Simulation summary

compound & space group & case & method & remark & result \\
\hline
MgRh$_5$Ga$_4$ & P4/mmm & - & r²SCAN & - & energy above hull 34 meV/atom; cohesive energy 4.77 eV/atom; states at Fermi level 0.19 per eV per atom; unenhanced Sommerfeld coefficient 4.4 mJ/(mol K²); density 9.88 g/cm³ \\
Tb$_4$PdGa$_{12}$ & Im-3m & - & r2SCAN, harmonic, at constant volume & - & harmonic heat capacity at 298 K by r2SCAN 408 J/(mol K) \\
Ni$_4$CuIn & F-43m & - & r²SCAN & - & energy above hull 124 meV/atom; cohesive energy 4.10 eV/atom; states at Fermi level 0.86 per eV per atom; unenhanced Sommerfeld coefficient 12.18 mJ/(mol K²); density 9.21 g/cm³ \\
Sr$_4$IrO$_6$ & R-3c & - & r²SCAN & - & vibrational entropy (50 K) 20 J/(mol K); vibrational entropy (100 K) 76 J/(mol K); vibrational entropy (200 K) 185 J/(mol K); vibrational entropy (298 K) 271 J/(mol K); vibrational entropy (600 K) 447 J/(mol K); vibrational entropy (1000 K) 582 J/(mol K) \\
Sc$_3$ZrB$_8$ & P6/mmm & - & r²SCAN & - & energy above hull 4 meV/atom; cohesive energy 6.55 eV/atom; states at Fermi level 0.24 per eV per atom; unenhanced Sommerfeld coefficient 6.7 mJ/(mol K²); density 4.28 g/cm³ \\
LaNi2As2 & I4/mmm & -0.75% biaxial strain in the (001) plane & PBEsol+DMFT & - & electronic heat capacity coefficient γ 7.095 mJ/(mol K²) \\
Ni$_2$CuGa & Fm-3m & - & r²SCAN & - & energy above hull 19 meV/atom; cohesive energy 4.25 eV/atom; states at Fermi level 0.60 per eV per atom; unenhanced Sommerfeld coefficient 5.64 mJ/(mol K²); density 9.19 g/cm³ \\
non-crystalline Se$_{39}$Ge$_{38}$Sb$_{23}$ & - & - & r2SCAN+rVV10 & a learned potential made the glass & vibrational entropy at 300 K 4.96 k_B per atom; zero-point energy 25.5 meV/atom \\
SrAl$_4$ & I4/mmm & - & GGA-PBEsol & - & lowest optical phonon at the zone centre (negative if imaginary) 68.05 cm⁻¹; mean linear thermal expansion coefficient at 300 K 15.14 10⁻⁶/K; mean Grüneisen parameter at 300 K 1.479; heat capacity at constant pressure at 300 K 117.10 J/(mol K); entropy at 298.15 K 151.35 J/(mol K) \\
Ga4SbAs3 & P-43m & - & r2SCAN+rVV10, harmonic & - & top of the phonon spectrum by r2SCAN 273 cm⁻¹; vibrational entropy at 298 K by r2SCAN 269.6 J/(mol K); most imaginary phonon (negative, or 0 if there is none) by r2SCAN 0 cm⁻¹; root-mean-square displacement of Sb along one axis at 0 K by r2SCAN 0.0368 Å; mean frequency of Sb's vibrations by r2SCAN 143 cm⁻¹; mean force constant of Sb by r2SCAN 188 N/m \\
CoAl & R-3m & - & PBEsol+DMFT & - & electronic heat capacity coefficient γ 2.106 mJ/(mol K²) \\
CeAmIn$_6$ & P4/mmm & - & r²SCAN & - & energy above hull 0.0 meV/atom; cohesive energy 3.09 eV/atom; states at Fermi level 0.51 per eV per atom; unenhanced Sommerfeld coefficient 9.68 mJ/(mol K²); density 8.66 g/cm³ \\
Sr$_2$Nb$_5$O$_9$ & P4/mmm & - & r²SCAN & - & energy above hull 17 meV/atom; cohesive energy 6.62 eV/atom; states at Fermi level 0.15 per eV per atom; unenhanced Sommerfeld coefficient 5.4 mJ/(mol K²); density 6.28 g/cm³ \\
Sc$_3$Zr$_3$FeSb$_2$ & P-62m & - & r²SCAN & - & energy above hull 73 meV/atom; cohesive energy 4.86 eV/atom; states at Fermi level 0.51 per eV per atom; unenhanced Sommerfeld coefficient 10.80 mJ/(mol K²); density 6.08 g/cm³; formation energy with spin-orbit coupling -0.541 eV/atom \\
ZrTi$_3$ & P6$_3$/mmc & - & PBEsol+DMFT at 600 K with a fixed double counting & - & magnetic ions' share of the states at the poorer edge of the gap by DMFT, taken as 0 if there is no gap or a wide band sets it 0.00 %; electronic heat capacity coefficient by DMFT 13.76 mJ/(mol K²) \\
YScZnIn & F-43m & - & r²SCAN & - & energy above hull 56 meV/atom; cohesive energy 3.47 eV/atom; states at Fermi level 0.74 per eV per atom; unenhanced Sommerfeld coefficient 7.00 mJ/(mol K²); density 5.77 g/cm³ \\